r2SCAN+rVV10 predicts that Zn5Sb2Br4 (I-4) has a magnetic moment of 0.0 μ_B/atom.
r2SCAN+rVV10 predicts that SiAs (P63/mmc) has a magnetic moment of 0.0 μ_B/atom.
DFT (r2SCAN) predicts that Cs4P2O7 (R3m) has a magnetic moment of 0.0 μ_B/atom.
r2SCAN+rVV10 predicts that Ba2EuBiO6 (Fm-3m) (remark: the magnetic order is undecided) has a magnetic moment of 0.0 μ_B/atom.
DFT (r2SCAN) gives YCuPb (F-43m) a magnetic moment of 0.0 μ_B/atom.
DFT (r2SCAN) predicts that FeP2O6 (I-42m) (remark: the magnetic order is undecided) has a magnetic moment of 0.4 μ_B/atom.
r2SCAN+rVV10 predicts that BaIr2As2 (P3_221) has a magnetic moment of 0.0 μ_B/atom.
DFT (r2SCAN) gives Na4Sn5Bi3 (R3m) a magnetic moment of 0.0 μ_B/atom.
DFT (r2SCAN) gives Li2FeH4 (I4/mmm) a magnetic moment of 0.0 μ_B/atom.
DFT (r2SCAN) gives CaEr2Hg6 (P6/mmm) (remark: 4f moments left out; the magnetic order is undecided) a magnetic moment of 0.0 μ_B/atom.
DFT (r2SCAN) predicts that V2O2F (C2/c) has a magnetic moment of 0.0 μ_B/atom.
DFT (r2SCAN) predicts that KNa4Au (I4/mcm) has a magnetic moment of 0.0 μ_B/atom.
DFT (PBEsol) predicts that MgAgZn (Imma) has a magnetic moment of 0.0 μ_B/atom.
r2SCAN+rVV10 gives RbVTeO6 (Ima2) a magnetic moment of 0.0 μ_B/atom.
r2SCAN+rVV10 predicts that SrSn3S4 (R3m) has a magnetic moment of 0.0 μ_B/atom.
r2SCAN+rVV10 predicts that Pb2BrCl3 (Pmn21) has a magnetic moment of 0.0 μ_B/atom.
DFT (r2SCAN) gives Sr2FeAsO6 (Fm-3m) a magnetic moment of 0.0 μ_B/atom.
DFT (r2SCAN) predicts that Sc3Pd2CuAl3 (P-62m) has a magnetic moment of 0.0 μ_B/atom.
hybrid DFT (HSE06) predicts that LiBeAs (P4/nmm) has a magnetic moment of 0.0 μ_B/atom.
r2SCAN+rVV10 gives Ra3Ba3Sb2N2 (P-6m2) a magnetic moment of 0.0 μ_B/atom.
DFT (r2SCAN) predicts that Rb2Au2Cd (P4/mbm) has a magnetic moment of 0.0 μ_B/atom.
DFT (r2SCAN) predicts that Sc2NiPd (Fm-3m) has a magnetic moment of 0.0 μ_B/atom.
r2SCAN+rVV10 gives beryllium monosulfide (BeS) (P6_3mc) a magnetic moment of 0.0 μ_B/atom.
DFT (PBEsol) gives antiperovskite Ca3BiN (Pm-3m) a magnetic moment of 0.0 μ_B/atom.